Crystal	Space group	Case	Theory	Remark	Result	measured
AuO	I41/a	-	r²SCAN	-	dNN(Au–O) 2.02 Å	-
RhCo4	I4/m	-	r²SCAN	-	elastic constant C16 -36.5 GPa	-
eveite Mn2AsO5H	-	-	HSE	-	high-frequency dielectric constant 2.94; real part of the refractive index 1.71; birefringence δ 0.039; sub-gap reflectivity R 0.069; electronic polarizability volume 11.0 Å³ per formula unit	refractive index 1.715 (eveite, at 589 nm, orthorhombic crystal), size of the birefringence 0.032 (eveite, at 589 nm)
ZnNb4C2	Cmcm	-	r²SCAN	-	imaginary part of the interband dielectric function at 0.5 eV 61; imaginary part of the interband dielectric function at 0.75 eV 51; imaginary part of the interband dielectric function at 1 eV 33; imaginary part of the interband dielectric function at 1.25 eV 26; imaginary part of the interband dielectric function at 1.5 eV 24; imaginary part of the interband dielectric function at 2 eV 21	-
ordered Hg0.2Mg0.8Se0.8Te0.2	Imm2	-	HSE	-	crystal density 4.343 g/cm3; mean distance to the closest neighbouring atom 2.616 Å; length of lattice vector a 4.329 Å; b-axis lattice constant 4.330 Å; c lattice constant 30.24 Å; average distance from the Mg site to its 4 nearest neighbors 2.634 Å	-
CsThTe2Br	P21/m	-	r²SCAN+rVV10 shifted to the HSE06 gap	-	long-wavelength index of refraction 2.31; high-frequency dielectric constant 5.35; index of refraction at 589 nm 2.57; birefringence in the long-wavelength limit 0.301; birefringence at 589 nm 0.508; direct absorption edge (α = 1 μm⁻¹) 2.39 eV	-
ruthenium aluminide/InAlAs2(110) contact	-	-	r²SCAN with HSE06 band edges	this method failed a lab check: a barrier's change between two contacts on one III–V crystal; this method failed a lab check: a barrier's change between two nitrides or other such compounds on Si or Ge	n-SBH 0.41 eV; p-SBH 0.95 eV	-
CsAlSn4Ge	Fdd2	-	r²SCAN	-	total magnetic moment per atom 0.00 μB/atom	-
Ni14TiMg	P4/mmm	-	r²SCAN	-	enthalpy of formation -0.10 eV atom⁻¹	-
cubic pyrochlore calcium pyrotantalate	-	-3% uniaxial strain parallel to [111]	GGA-PBEsol	-	minimum optical phonon frequency ω_min at the Γ point (imaginary modes negative) 37.61 cm⁻¹; average electronic part of the relative permittivity 4.948; polarization-averaged long-wavelength refractive index 2.224; signed birefringence (nε − nω) -0.022	-
In2Zn2Sc6Y2Ba2O3(001) slab	I4/mmm	-	r²SCAN	-	surface energy σ 0.20 J m-2	-
ditantalum silicide (211) [I4/mcm]/tantalum nitride (100) [Fm-3m] interface	-	-	r²SCAN+rVV10	-	W_sep 3.18 J m-2; minimum atom–atom distance between film and substrate 2.27 Å; contact potential difference (CPD) 1.34 eV	-
Mo4W2Nb3	P-3m1	-	r²SCAN	-	average QTAIM atomic volume of Nb 14.6 Å3; average QTAIM atomic volume of W 18.3 Å3; average QTAIM atomic volume of Mo 16.7 Å3	-
C12H8MoN2O4Zn	P21/m	-	HSE	-	calculated E_gap 3.48 eV	-
MoPt2-type Pt2W	-	neutral platinum vacancy, in the platinum-rich limit	r²SCAN	-	defect formation energy without geometry optimisation 2.65 eV; ΔM_net 0.0 μB	-
KCaAcBr6	P-31c	-	r²SCAN+rVV10	-	number of electrons in occupied 3p states per K atom 6.0; barycentre of the filled part of the K 3p band referenced to the valence band edge Ev -11.55 eV; number of electrons in occupied 6d states per Ac atom 1.6; number of electrons in occupied 5f states per Ac atom 0.4; barycentre of the filled part of the Ac 5f band referenced to the valence band edge Ev -0.74 eV; number of electrons in occupied 4p states per Br atom 5.5	-